Simulation summary

formula & space group & theory & result \\
\hline
Cu2 F1 O4 P1 & #15 & DFT-r2SCAN & rms displacement along one axis at 298 K (Cu) 0.096 Å; rms displacement along one axis at 298 K (P) 0.064 Å; rms displacement along one axis at 298 K (O) 0.089 Å; rms displacement along one axis at 298 K (F) 0.111 Å \\
Cd1 Cu2 Se2 Si1 Te2 & #42 & r2SCAN and r2SCAN+rVV10 & electronic permittivity 9.74; ionic permittivity 2.39; refractive index 3.12; birefringence 0.114; reflectance below the gap 0.265; electronic polarisability 35.2 Å³ per formula unit \\